| compound | symmetry | case | theory | remark | net magnetic moment [μB/atom] |
|---|---|---|---|---|---|
| Cu2O3 | R-3c | - | DFT (r2SCAN) | - | 0.00 |
| InCa3O | Pm-3m | - | DFT (r2SCAN) | the magnetic order is undecided | 0.06 |
| NpO5C | Imm2 | - | r2SCAN+rVV10 | - | 0.00 |
| V2Sc2O7 | C2/m | spins alternating (110) planes | DFT-PBEsol | - | 0.00 |
| Mg3Se2I2 | R-3m | - | DFT (r2SCAN) | - | 0.00 |
| RhNaRbCl6 | P312 | - | r2SCAN+rVV10 | - | 0.00 |
| AlNiY2Ge5 | Amm2 | - | DFT (r2SCAN) | - | 0.00 |
| EuOH | R-3m | -4.5% biaxial strain in the (0001) plane | hybrid DFT (HSE06) | - | 2.00 |